DFT results

WC predicts that MnCoPtNi in Pmmm, orthorhombic (remark: another spin order may be lower) has a magnetic moment of 4.39 μB/formula unit.

r2SCAN+rVV10 gives CrPt3 in P63/mmc (remark: other calculations of this phase find no net moment) a magnetic moment of 2.76 μB/formula unit.

r²SCAN gives In4AsP3 in I-42m, tetragonal a magnetic moment of 0.00 μB/formula unit.

r2SCAN+rVV10 predicts that Ca3In4N2 in I4/mmm, tetragonal has a magnetic moment of 0.00 μB/formula unit.

r²SCAN gives CePdCuSi2 in I-4m2 a magnetic moment of 0.00 μB/formula unit.

optB88-vdW predicts that VCl2 in C2/m, monoclinic has a magnetic moment of 0.00 μB/formula unit.

r2SCAN+rVV10 predicts that K3Y2US6 in C2/m has a magnetic moment of 3.0 μB/formula unit.

r²SCAN gives Pb9Cu4Se9S2 in C2/m a magnetic moment of 0.00 μB/formula unit.